Computed values

At the r2SCAN+rVV10 with HSE06 band edges level, tetragonal AgGaS2 (101) with a cubic NiAl (110) overlayer (remark: this method failed a lab check: a barrier's change between two metals on one substrate) shows an electron Schottky barrier of 0.72 eV and a hole Schottky barrier of 1.55 eV.